Simulation summary

Task: estimate the DFT (LDA) result for thortveitite-type yttrium disilicate.
Answer: unit-cell volume (Z = 2) 278.1 Å³

Task: estimate the DFT-PBEsol result for O8PbSrV2 [P-3].
Answer: unit-cell volume (12 atoms) 192.4 Å³

Q: What does DFT-PBEsol give for AsCa4F2P [Pmm2]?
A: The unit-cell volume is 170.1 Å³ and the number of formula units Z is 1.

Q: What does DFT-r2SCAN give for CoPdRh2 [R3m]?
A: The unit-cell volume (hexagonal axes) is 162.0 Å³ and the number of formula units Z is 3.

Q: What does DFT-PBE give for europium (Eu) [Im-3m]?
A: The unit-cell volume is 84.26 Å³ and the number of atoms in the cell is 2.

Task: estimate the r2SCAN+rVV10 result for Ca2Y2Bi3 [R-3m].
Answer: unit-cell volume (hexagonal axes) 749.9 Å³ and number of atoms in the cell 21

Q: What does r2SCAN+D3(BJ) give for Lu5Se4O [I4/mmm]?
A: The unit-cell volume is 406.2 Å³ and the number of formula units Z is 2.

Q: What does DFT-PBEsol give for AlGa2InO6 [R3]?
A: The unit-cell volume (hexagonal axes) is 301.2 Å³, the number of formula units Z is 3 and the volume per atom is 10.04 Å³.